1. B1 LiBr: MACE-MPA-0+D3(BJ) (machine-learned potential) unit cell volume (8 atoms) 157.6 Å³, volume per atom 19.70 Å³
2. Ge₃N₄ (P31c, No. 159): DFT-r2SCAN unit cell volume (28 atoms) 347.1 Å³
3. Y₂Te₃ (Ia3̄, No. 206): r²SCAN+rVV10 unit cell volume 2850 Å³, number of atoms in the cell 80, volume per atom 35.62 Å³
4. Li₃Zn (Fm3̄m, No. 225): TM unit cell volume 247.8 Å³, number of formula units Z 4
5. LiPt₂Sb (Fm3̄m, No. 225): DFT-r2SCAN unit cell volume 254.4 Å³, number of formula units Z 4
6. Tl₃GaO₄Cl₄ (Fmm2, No. 42): r²SCAN+D4 unit cell volume 956.8 Å³, number of formula units Z 4
7. Zr₄CdC₃ (P6₃/mmc, No. 194): DFT-r2SCAN unit cell volume (Z = 2) 252.4 Å³
8. Si₃C (P4̄m2, No. 115): DFT-PBEsol unit cell volume 58.47 Å³, number of atoms in the cell 4, volume per atom 14.62 Å³
9. TaNbV₃Mn (R3m, No. 160): PET-MAD-S 1.6 (machine-learned potential) unit cell volume (hexagonal axes) 262.1 Å³, number of atoms in the cell 18
10. FeGa₄In (I4/mcm, No. 140): vdW-DF2 unit cell volume (24 atoms) 505.6 Å³, volume per atom 21.07 Å³
11. CsAgCl₂ (Cmce, No. 64): DFT-r2SCAN unit cell volume 1077 Å³, number of formula units Z 8
12. ordered AlP₀.₇₅As₀.₂₅ (R3̄m, No. 166): HSE12s unit cell volume (hexagonal axes, 24 atoms) 394.0 Å³
13. ZrGaSn₂ (I4/mmm, No. 139): DFT-PBEsol unit cell volume 168.5 Å³, number of atoms in the cell 8, volume per atom 21.07 Å³
14. K₂LiLaCl₆ (Fm3̄m, No. 225): PET-OMat-S (machine-learned potential) unit cell volume (40 atoms) 1206 Å³, volume per atom 30.16 Å³
15. fluorite MgF2 (Fm-3m): PET-OMAD-S (machine-learned potential) unit cell volume 120.1 Å³, number of formula units Z 4
16. Ga₄AlN₂P₃ (R3m, No. 160): DFT-r2SCAN unit cell volume (hexagonal axes) 490.3 Å³, number of formula units Z 3
17. TaWS₂Se₂ (P3m1, No. 156): PBE+D3(BJ) unit cell volume 115.8 Å³, number of atoms in the cell 6
18. Hf₂PtAl₃ (Cmmm, No. 65): DFT (LDA) unit cell volume 198.7 Å³, number of atoms in the cell 12
19. Ta₂Ga (I4/mmm, No. 139): vdW-DF unit cell volume 107.1 Å³, number of atoms in the cell 6, volume per atom 17.85 Å³
20. K₂GaBiO₄ (P2/m, No. 10): vdW-DF3-opt2 unit cell volume (8 atoms) 119.4 Å³
21. LaCo₃B₂ (P6/mmm, No. 191): MACE-MPA-0 (machine-learned potential) unit cell volume (6 atoms) 68.64 Å³
22. HI (P213): r²SCAN+rVV10 unit cell volume 234.4 Å³, number of formula units Z 4
23. NaAc2OsSe6 (Fm-3m): SevenNet-0 (machine-learned potential) unit cell volume 1046 Å³, number of atoms in the cell 40
24. LaY (R-3m): DFT-PBE unit cell volume (hexagonal axes, 6 atoms) 206.9 Å³, volume per atom 34.48 Å³